Simulation summary

Na2USnCl8 (space group P2/m) by r²SCAN+U → volume of the unit cell 352.9 Å³, number of formula units Z 1
PtSSe (space group P-3m1) by DFT-LDA (remark: doubtful: it relaxed to a cell whose proportions differ from the given one's by over 8%) → unit-cell volume 107.3 Å³, number of formula units Z 2
Li2SrPbSb2 (space group P-3m1) by PBEsol+D3(BJ) → unit cell volume 145.7 Å³, number of formula units Z 1
HfIr2Ga (space group Fmmm) by r2SCAN meta-GGA → unit-cell volume (16 atoms) 249.2 Å³
AgZn2GaTe4 (space group I-42m) by r²SCAN+rVV10 → cell volume (Z = 2) 465.6 Å³
SiTa (space group I-4m2) by DFT (PBE) → conventional cell volume (4 atoms) 67.73 Å³
MgZrFeGe2 (space group C2/m) by DFT (PBEsol) → cell volume (20 atoms) 326.7 Å³
Mg(OH)2·H2O (space group P21) by r²SCAN+D3 → conventional cell volume (Z = 2) 108.8 Å³